Simulation summary

Formula & Space group & System & Method & Remark & Result \\
\hline
Zr2NiAl2 & C2/c & - & DFT (r2SCAN) & - & ρλ along the worst axis 28.6 ×10⁻¹⁶ Ω m² \\
Sr3CaO4 & Cmmm & - & hybrid DFT (HSE06) & - & computed E_gap 4.81 eV \\
Cu2PdSnS4 & I-42m & - & DFT (r2SCAN) & - & ρλ along the worst axis 18.7 ×10⁻¹⁶ Ω m²; current spin polarisation P 1 % \\
Li2Mg2P3O9N & P2_13 & Cl_O defect, 12b site (0.01, 0.89, 0.21), in equilibrium with the compound's decomposition products & r2SCAN with HSE06 band edges & - & defect formation enthalpy with the Fermi energy at midgap 1.97 eV \\
MnZrNbO6 & P42nm & - & r2SCAN+U & - & θCW -30 K \\
Sc2O2Te & I4/mmm & - & r2SCAN shifted to the HSE06 gap & - & computed energy difference ΔE (absorption onset minus band gap) 1.97 eV; optical absorption edge at 10 μm⁻¹ (direct transitions only) 2.65 eV; α_direct at λ = 589 nm 0.00 per μm; ideal solar cell efficiency for a 0.5 μm thick absorber with direct absorption only 1.3 % \\
YSiO & R-3m & - & SevenNet-0 (machine-learned potential) & without LO-TO splitting & highest phonon wavenumber at q = 0 (without LO–TO splitting) 372 1/cm \\
ZnC2H6 & P2_1/c & - & r2SCAN+rVV10 & - & dE_g/dP -105 meV/GPa; computed volumetric deformation potential of the energy gap 1.12 eV; computed direct band gap deformation potential ∂Eg,dir/∂ln V -0.20 eV; hydrostatic bulk modulus 10.7 GPa \\
Ba2HfS4 & I4/mmm & -0.75% biaxial strain in the (001) plane & DFT (PBEsol) & doubtful & one-third of the trace of the high-frequency dielectric tensor 7.439; directionally averaged long-wavelength refractive index 2.727 \\
Hf4Al3 & P6/mmm & - & PBEsol with spin–orbit coupling & - & plasma frequency along the a axis 2.8 eV; Drude plasma energy ħω_p in the c direction 4.6 eV \\
Y5Ge3C & P6_3/mcm & - & DFT (r2SCAN) & - & nearest-neighbour Y–C distance 2.48 angstrom; nearest-neighbour Y–Ge distance 3.02 angstrom \\
AgGa2VO6 & C2/c & - & DFT (r2SCAN) & - & mean atoms-in-molecules (AIM) charge on Ag 0.72 e; mean atoms-in-molecules (AIM) charge on Ga 2.00 e; mean atoms-in-molecules (AIM) charge on V 2.29 e; mean atoms-in-molecules (AIM) charge on O -1.17 e \\